First-principles data

1. TiFe (space group Pm-3m): r2SCAN meta-GGA spin magnetic moment of Ti 0.00 Bohr magnetons, spin magnetic moment of Fe 0.00 Bohr magnetons